{"formula": "MnCo₄Ga₅", "sg": "P4/mmm", "case": "(101)-oriented surface, CoGa termination above CoGa and MnGa", "xc": "r2SCAN", "sphere-integrated magnetisation of the outermost cobalt atoms [μB]": 1.61, "sphere-integrated magnetisation of the outermost manganese atoms [μB]": 3.64}
{"formula": "Ni₃Fe₄(PO₄)₆", "sg": "P-1", "case": "(010)-oriented surface, half a layer of O termination above half a layer of O and FeO", "xc": "r²SCAN+U", "sphere-integrated magnetisation of the outermost iron atoms [μB]": 3.81, "sphere-integrated magnetisation of the outermost nickel atoms [μB]": 1.69}
{"formula": "Ni₂Pt", "sg": "C2/m", "case": "(11-2)-oriented surface, Ni₂Pt termination above Ni₂Pt", "xc": "r2SCAN", "sphere-integrated magnetisation of the outermost platinum atoms [μB]": 0.34, "sphere-integrated magnetisation of the outermost nickel atoms [μB]": 1.00}